Calculated properties

PBEsol+D3 run on monoclinic ordered La₂Si₀.₅Ge₀.₅Br₂ (P2/m, #10) finished: unit cell volume = 311.8 Å³, number of atoms in the cell = 10, volume per atom = 31.18 Å³
OFR2 run on Ti2VMoN4 (P-6m2) finished: volume of the unit cell (Z = 1) = 75.42 Å³, volume per atom = 9.428 Å³
DFT-PBEsol run on LiMgGa (P3m1) finished: unit cell volume (Z = 1) = 52.14 Å³
GAM run on monoclinic Ag₂ZnSiSSe₃ (Cm, #8) finished: cell volume V = 405.6 Å³, number of atoms in the cell = 16
DFT-r2SCAN run on orthorhombic CoCuInBi (Pmn2₁, #31) finished: unit cell volume = 141.8 Å³, number of atoms in the cell = 8
GFN1-xTB (tight binding) run on PtS (P42/mmc) (remark: doubtful: it relaxed to a cell whose proportions differ from the given one's by over 8%) finished: unit cell volume (Z = 2) = 74.51 Å³
DFT-r2SCAN run on monoclinic Pd₁₉Pt₂Au₆O₃₀ (C2/m, #12) finished: cell volume V = 1475 Å³, number of formula units Z = 2
MS-PBEl run on monoclinic Li₅AlO₄ (pentalithium aluminate) (P2/m, #10) finished: volume of the unit cell = 79.20 Å³, number of atoms in the cell = 10, volume per atom = 7.920 Å³
r²SCAN+U+rVV10 run on monoclinic Fe₂OBr₄ (C2/m, #12) finished: unit cell volume = 422.7 Å³, number of atoms in the cell = 14
DFT-PBE run on DyPdGa2 (Cmcm) finished: volume of the unit cell = 299.0 Å³, number of atoms in the cell = 16
DFT-HSE06 run on LiNb3O8 (P31m) finished: unit cell volume = 133.2 Å³, number of atoms in the cell = 12
DFT-PBEsol run on tetragonal Ni₆InGa (P4/mmm, #123) finished: volume of the conventional unit cell = 93.93 Å³, number of formula units Z = 1
MACE-MPA-0 (machine-learned potential) run on Sc2InO (R-3m) finished: conventional cell volume (hexagonal axes, 12 atoms) = 204.9 Å³, volume per atom = 17.08 Å³
DFT-r2SCAN run on tetragonal Cu₂₄Ti₄Mo₃ReSe₃₂ (I-42m, #121) finished: unit cell volume (Z = 2) = 2815 Å³
rSCAN run on GaAs (R-3m) finished: volume of the unit cell (hexagonal axes) = 279.0 Å³, number of atoms in the cell = 12
PET-OMat-S+D3(BJ) (machine-learned potential) run on monoclinic Cs₂NaInI₄ (P2/m, #10) finished: volume of the unit cell = 368.3 Å³, number of formula units Z = 1
DFT-PBEsol run on monoclinic Mo₃Ag₄Cu (P2/m, #10) finished: conventional cell volume = 124.0 Å³, number of atoms in the cell = 8
DFT-r2SCAN run on tetragonal Ag₅B₃ (I4/mcm, #140) finished: unit cell volume (Z = 4) = 423.7 Å³, volume per atom = 13.24 Å³
DFT-PBEsol run on Ga2AlSb3 (P3m1) finished: volume of the conventional unit cell = 172.0 Å³, number of atoms in the cell = 6
r²SCAN+rVV10 run on Pb2TiO4 (Pnma) finished: unit cell volume = 489.2 Å³, number of atoms in the cell = 28, volume per atom = 17.47 Å³
PET-OMAD-S (machine-learned potential) run on monoclinic ordered PbSnTe₀.₅SSe₀.₅ (Cm, #8) finished: unit cell volume = 434.5 Å³, number of atoms in the cell = 16, volume per atom = 27.15 Å³
DFT-PBEsol run on D022 niobium trialuminide (I4/mmm, #139) finished: cell volume V (8 atoms) = 125.3 Å³
r²SCAN+rVV10 run on orthorhombic CaAu (Cmcm, #63) finished: unit cell volume = 198.0 Å³, number of atoms in the cell = 8, volume per atom = 24.75 Å³
optB88-vdW run on monoclinic CuP₂ (copper diphosphide) (P2₁/c, #14) finished: unit cell volume = 197.9 Å³, number of atoms in the cell = 12
DFT-HSE06 run on tetragonal LaNiGe₂Sn (I4mm, #107) finished: unit cell volume (10 atoms) = 204.7 Å³
DFT-PBEsol run on tetragonal Hf₂Au (I4/mmm, #139) finished: unit cell volume = 119.0 Å³, number of formula units Z = 2
DFT-r2SCAN run on tetragonal Ta₃Ga (P4/mmm, #123) finished: cell volume V = 68.39 Å³, number of formula units Z = 1
DFT-r2SCAN run on tetragonal ZrNb₃ (P4/nmm, #129) finished: conventional cell volume = 309.3 Å³, number of atoms in the cell = 16
DFT-r2SCAN run on cubic V₆O₇ (Fm-3m, #225) finished: cell volume = 491.4 Å³, number of atoms in the cell = 52
r²SCAN+rVV10 run on monoclinic Ag₂PbCdS₄ (Pc, #7) finished: unit cell volume = 399.5 Å³, number of formula units Z = 2, volume per atom = 24.97 Å³
DFT-r2SCAN run on Zn11GaSn (C2/m) finished: volume of the unit cell (26 atoms) = 412.4 Å³
DFT-r2SCAN run on orthorhombic ordered Ga₂.₅Al₀.₅P₂Bi (Pmm2, #25) finished: conventional cell volume = 284.0 Å³, number of atoms in the cell = 12, volume per atom = 23.67 Å³